First-principles data

Compound & Symmetry & Functional & r2SCAN superconducting critical temperature from the anisotropic Eliashberg equations with any spin–orbit coupling (SOC) correction applied [K] \\
\hline
trigonal Er$_3$RhZn$_2$ & P$\bar{3}$m1 & anisotropic Eliashberg theory in r2SCAN & 0.4 \\
cubic In$_3$Se$_4$ & Fd$\bar{3}$m & anisotropic Eliashberg theory in r2SCAN & 5.0 \\